Computed values

| formula | symmetry | method | result | observed |
|---|---|---|---|---|
| Y3GaC (yttrium gallium carbide) | Imma | r2SCAN | E_above_hull 0.0 meV atom⁻¹; cohesive energy (E_coh) 5.17 eV/atom; electronic density of states at the Fermi level N(EF) 0.07 per eV per atom; band-structure Sommerfeld coefficient γ_band 0.80 mJ/(mol K²); ρ 5.09 g/cm^3 | - |
| WIr2 | Cmcm | r2SCAN | E_above_hull 100 meV atom⁻¹; cohesive energy (E_coh) 7.67 eV/atom; electronic density of states at the Fermi level N(EF) 0.59 per eV per atom; band-structure Sommerfeld coefficient γ_band 4.20 mJ/(mol K²); ρ 21.44 g/cm^3; ΔEf with SOC -0.259 eV/atom | - |
| Ba3Pt3Ga intermetallic | C2/m | r2SCAN | E_above_hull 60 meV atom⁻¹; cohesive energy (E_coh) 4.56 eV/atom; electronic density of states at the Fermi level N(EF) 0.40 per eV per atom; band-structure Sommerfeld coefficient γ_band 6.58 mJ/(mol K²); ρ 8.91 g/cm^3; ΔEf with SOC -0.799 eV/atom | - |
| Sc2MnCuC (scandium manganese copper carbide) | P4/mmm | r2SCAN | E_above_hull 36 meV atom⁻¹; cohesive energy (E_coh) 4.93 eV/atom; electronic density of states at the Fermi level N(EF) 0.40 per eV per atom; band-structure Sommerfeld coefficient γ_band 4.70 mJ/(mol K²); ρ 4.71 g/cm^3 | - |
| SrCa2Zn4 | Immm | r2SCAN | E_above_hull 28 meV atom⁻¹; cohesive energy (E_coh) 1.94 eV/atom; electronic density of states at the Fermi level N(EF) 0.84 per eV per atom; band-structure Sommerfeld coefficient γ_band 13.79 mJ/(mol K²); ρ 3.96 g/cm^3 | - |
| Tl2AgSn3S8 | R3m | r2SCAN+rVV10 | E_above_hull 66 meV atom⁻¹; cohesive energy (E_coh) 3.46 eV/atom; electronic density of states at the Fermi level N(EF) 0.28 per eV per atom; band-structure Sommerfeld coefficient γ_band 9.2 mJ/(mol K²); ρ 4.94 g/cm^3; ΔEf with SOC -0.373 eV/atom | - |
| Zr2GaP | P21/m | r2SCAN | E_above_hull 97 meV atom⁻¹; cohesive energy (E_coh) 5.45 eV/atom; electronic density of states at the Fermi level N(EF) 0.29 per eV per atom; band-structure Sommerfeld coefficient γ_band 2.76 mJ/(mol K²); ρ 6.62 g/cm^3 | - |
| Mo2TcSe4 (molybdenum technetium selenide) | P-1 | r2SCAN | E_above_hull 0.0 meV atom⁻¹; cohesive energy (E_coh) 4.61 eV/atom; electronic density of states at the Fermi level N(EF) 0.14 per eV per atom; band-structure Sommerfeld coefficient γ_band 2.38 mJ/(mol K²); ρ 6.52 g/cm^3 | - |
| SrGa4Sn4 intermetallic | P4_2/nmc | r2SCAN | E_above_hull 166 meV atom⁻¹; cohesive energy (E_coh) 3.01 eV/atom; electronic density of states at the Fermi level N(EF) 0.32 per eV per atom; band-structure Sommerfeld coefficient γ_band 6.75 mJ/(mol K²); ρ 6.25 g/cm^3; ΔEf with SOC -0.098 eV/atom | - |
| NbCoRhPt intermetallic | Pmmm | r2SCAN | E_above_hull 12 meV atom⁻¹; cohesive energy (E_coh) 6.06 eV/atom; electronic density of states at the Fermi level N(EF) 0.31 per eV per atom; band-structure Sommerfeld coefficient γ_band 2.88 mJ/(mol K²); ρ 13.14 g/cm^3; ΔEf with SOC -0.490 eV/atom | - |
| Ce7Ni3 intermetallic | P6_3mc | r2SCAN | E_above_hull 96 meV atom⁻¹; cohesive energy (E_coh) 4.31 eV/atom; electronic density of states at the Fermi level N(EF) 1.92 per eV per atom; band-structure Sommerfeld coefficient γ_band 45.2 mJ/(mol K²); ρ 7.79 g/cm^3 | Sommerfeld coefficient 9170 mJ/(mol K²) (Th7Fe3 type, low-temperature value, specific heat) |
| CuInBi | F-43m | r2SCAN | E_above_hull 141 meV atom⁻¹; cohesive energy (E_coh) 2.77 eV/atom; electronic density of states at the Fermi level N(EF) 0.43 per eV per atom; band-structure Sommerfeld coefficient γ_band 3.06 mJ/(mol K²); ρ 9.06 g/cm^3; ΔEf with SOC 0.103 eV/atom | - |
| MoGaGe (molybdenum gallium germanide) | P3_212 | r2SCAN | E_above_hull 20 meV atom⁻¹; cohesive energy (E_coh) 4.26 eV/atom; electronic density of states at the Fermi level N(EF) 0.62 per eV per atom; band-structure Sommerfeld coefficient γ_band 4.38 mJ/(mol K²); ρ 8.78 g/cm^3 | - |
| Mg5Ca2As3N2 | I4/mmm | r2SCAN | E_above_hull 55 meV atom⁻¹; cohesive energy (E_coh) 3.59 eV/atom; electronic density of states at the Fermi level N(EF) 0.33 per eV per atom; band-structure Sommerfeld coefficient γ_band 9.2 mJ/(mol K²); ρ 3.59 g/cm^3 | - |
| Li2MgRh2O6 | C2/m | r2SCAN | E_above_hull 62 meV atom⁻¹; cohesive energy (E_coh) 4.59 eV/atom; electronic density of states at the Fermi level N(EF) 0.14 per eV per atom; band-structure Sommerfeld coefficient γ_band 3.5 mJ/(mol K²); ρ 5.12 g/cm^3 | - |
| MgW2Ir3 intermetallic | P4/mmm | r2SCAN | E_above_hull 18 meV atom⁻¹; cohesive energy (E_coh) 6.84 eV/atom; electronic density of states at the Fermi level N(EF) 0.49 per eV per atom; band-structure Sommerfeld coefficient γ_band 6.90 mJ/(mol K²); ρ 17.95 g/cm^3; ΔEf with SOC -0.324 eV/atom | - |